Simulation summary

Rb2SrIn in P4/mmm; PET-OMat-S (machine-learned potential); minimum optical phonon frequency ω_min at the Γ point (imaginary modes negative) 39.31 cm^-1
MoPt2-type Pt2V; PBEsol; minimum optical phonon frequency ω_min at the Γ point (imaginary modes negative) 110.9 cm^-1
BaRu2Sb2 in I4/mmm; r2SCAN; minimum optical phonon frequency ω_min at the Γ point (imaginary modes negative) 82.40 cm^-1
Co4Ge2Mn3 in P-3m1; PBEsol; minimum optical phonon frequency ω_min at the Γ point (imaginary modes negative) 122.0 cm^-1
ordered NaIn0.5Ga0.5H2 in Amm2, +2.4% uniaxial strain parallel to [001]; PBEsol; minimum optical phonon frequency ω_min at the Γ point (imaginary modes negative) -30.56 cm^-1
BeCdSSe in R3m; PBEsol; minimum optical phonon frequency ω_min at the Γ point (imaginary modes negative) 72.67 cm^-1
NaO2Tl in R3m; PBEsol; minimum optical phonon frequency ω_min at the Γ point (imaginary modes negative) 98.86 cm^-1
GeNiZn in P4/nmm; SG4; minimum optical phonon frequency ω_min at the Γ point (imaginary modes negative) 97.22 cm^-1
C3NH5Br, free-standing 2D crystal; HSEsol; minimum optical phonon frequency ω_min at the Γ point (imaginary modes negative) 15.38 cm^-1
Fe6ZnGe in P4/mmm, +1.6% biaxial strain in the (001) plane, other dimensions held; r2SCAN; minimum optical phonon frequency ω_min at the Γ point (imaginary modes negative) 147.9 cm^-1
CB4Cl6O in R3m; PET-OMat-S+D3(BJ) (machine-learned potential); minimum optical phonon frequency ω_min at the Γ point (imaginary modes negative) 10.49 cm^-1
In3GaAlP5 in R3m, on the lattice of In3GaAlAs5; r2SCAN; minimum optical phonon frequency ω_min at the Γ point (imaginary modes negative) 45.39 cm^-1
GaNbPt6 in P4/mmm; PBEsol; minimum optical phonon frequency ω_min at the Γ point (imaginary modes negative) 78.79 cm^-1
C2NTi3 in P-3m1, +2.4% uniaxial strain parallel to [1-100]; PBEsol; minimum optical phonon frequency ω_min at the Γ point (imaginary modes negative) 182.5 cm^-1
PbSe2 (lead diselenide) in I4/mcm, 1.5 GPa; SOGGA; minimum optical phonon frequency ω_min at the Γ point (imaginary modes negative) -52.80 cm^-1
Br4Li2Mg in Cmmm, applied [100]–[001] shear of +2.25%; PBEsol; minimum optical phonon frequency ω_min at the Γ point (imaginary modes negative) 68.94 cm^-1
AgAl3Au5Zr3 in Imm2; EAM (force field); minimum optical phonon frequency ω_min at the Γ point (imaginary modes negative) 10.02 cm^-1
HfZr3 in Pmm2; SOGGA; minimum optical phonon frequency ω_min at the Γ point (imaginary modes negative) 69.47 cm^-1
Ga2HgSc3 in P4/mmm; PET-OMAD-S (machine-learned potential); minimum optical phonon frequency ω_min at the Γ point (imaginary modes negative) 70.63 cm^-1
ordered In0.5Al0.5Sb0.25As0.75 in P-4m2; MACE-MPA-0 (machine-learned potential); minimum optical phonon frequency ω_min at the Γ point (imaginary modes negative) 42.87 cm^-1
Pd2Sn2Sr in P4/nmm; PET-MAD-S 1.6 (machine-learned potential); minimum optical phonon frequency ω_min at the Γ point (imaginary modes negative) 10.44 cm^-1
Ga5SbAs4 in I-4; LDA; minimum optical phonon frequency ω_min at the Γ point (imaginary modes negative) 80.75 cm^-1
ZrCo3B in Pm-3m, on the lattice of ZrRh3B; LDA; minimum optical phonon frequency ω_min at the Γ point (imaginary modes negative) 91.11 cm^-1
KNaCdS2 in I-4m2; r2SCAN; minimum optical phonon frequency ω_min at the Γ point (imaginary modes negative) 31.91 cm^-1; average ε_∞ 4.146; long-wavelength index of refraction (isotropic average) 2.036